| Compound | Symmetry | experiment | Method | Calculated E_g [eV] |
|---|---|---|---|---|
| Rb2MgZnF6 | P4/mmm | - | r²SCAN | 5.99 |
| TlSbSe2 | P2_1/m | TlSbSe2 (monoclinic, P21): band gap = 0.82 eV (single crystal) | HSE06 | 1.02 |